r²SCAN gives Co8Be3B6 in Cmmm (no spin) an E$_f$ of -0.17 eV atom⁻¹. r²SCAN gives Sr$_2$CuFeN$_2$ in P4$_2$/mnm an E$_f$ of -0.55 eV atom⁻¹. r²SCAN+rVV10 gives Tl4InS3 in I4/m an E$_f$ of -0.43 eV atom⁻¹. r²SCAN gives VCoB3 in Cmcm an E$_f$ of -0.60 eV atom⁻¹. r²SCAN gives stillwellite-type barium borophosphate an E$_f$ of -2.91 eV atom⁻¹. HSE06 predicts that KLaTe$_2$ in R$\bar{3}$m has an E$_f$ of -1.71 eV atom⁻¹. r²SCAN predicts that Hf3B2N2 in R3m has an E$_f$ of -1.46 eV atom⁻¹. r²SCAN gives potassium metaborate (KBO$_2$) in Pnma an E$_f$ of -2.42 eV atom⁻¹. Experimentally, KBO2 (R-3c) has a formation enthalpy of -994.96 kJ/mol (298 K). PET-MAD-S 1.6 (machine-learned potential) gives Li$_3$WCl$_6$ in Fm$\bar{3}$m an E$_f$ of -1.20 eV atom⁻¹. r²SCAN+rVV10 gives K2UO3(O2) in Immm an E$_f$ of -2.45 eV atom⁻¹. PET-OMat-S (machine-learned potential) predicts that TiTaC in P3m1 has an E$_f$ of -0.64 eV atom⁻¹. r²SCAN+rVV10 predicts that CsRb2LiCl4 in P4/mmm has an E$_f$ of -2.20 eV atom⁻¹. r²SCAN predicts that FeSi-type osmium monosilicide in P2$_1$3 has an E$_f$ of -0.38 eV atom⁻¹. Experimentally, it has a formation enthalpy of -65.2 kJ/mol (298 K). r²SCAN gives CsAcMo$_2$O$_8$ in I$\bar{4}$ an E$_f$ of -2.61 eV atom⁻¹. r²SCAN+U gives CrO2 in I-42d an E$_f$ of -1.80 eV atom⁻¹. When CrO2 (P42/mnm) is measured, the formation enthalpy is -598 kJ/mol (298 K). r²SCAN predicts that CsSbB$_2$O$_6$ in Pna2$_1$ has an E$_f$ of -2.19 eV atom⁻¹. r²SCAN gives Nb$_4$RhP in I422 an E$_f$ of -0.58 eV atom⁻¹. PBEsol gives Ac$_2$HgCdGa$_6$ in P$\bar{4}$m2 an E$_f$ of -0.49 eV atom⁻¹. r²SCAN gives CoTi$_2$Se$_4$ in C2/m an E$_f$ of -1.09 eV atom⁻¹. PET-OMAD-S (machine-learned potential) gives TiGe in P-3m1 an E$_f$ of -0.04 eV atom⁻¹. r²SCAN+D3(BJ) predicts that Na3Li3Cl4Br2 in C2/m (remark: doubtful: it includes the strain energy of another functional's geometry) has an E$_f$ of -2.06 eV atom⁻¹. PBEsol gives PtGeO$_2$ in R$\bar{3}$m an E$_f$ of -0.73 eV atom⁻¹. PBE predicts that TiRh$_3$ in P6$_3$/mmc has an E$_f$ of -0.61 eV atom⁻¹. r²SCAN gives RaSrTi$_2$O$_6$ in Cmc2$_1$ an E$_f$ of -3.31 eV atom⁻¹. r²SCAN+rVV10 gives RbMoI6 in P21/m an E$_f$ of -0.59 eV atom⁻¹. r²SCAN gives IrGaSn in R$\bar{3}$m an E$_f$ of -0.31 eV atom⁻¹. r²SCAN predicts that Li2NiGe in F-43m has an E$_f$ of -0.35 eV atom⁻¹. PBEsol predicts that SrCd$_2$Ga$_2$ in I4/mmm has an E$_f$ of -0.37 eV atom⁻¹. r²SCAN+rVV10 predicts that NaBeP in P2$_1$3 has an E$_f$ of -0.41 eV atom⁻¹. LDA predicts that V7W3Si6 in P-62m has an E$_f$ of -0.53 eV atom⁻¹. r²SCAN gives LiNiBe$_5$ in P$\bar{6}$m2 an E$_f$ of -0.09 eV atom⁻¹. r²SCAN+U predicts that K$_2$Co$_2$O$_3$ in C2 has an E$_f$ of -1.25 eV atom⁻¹.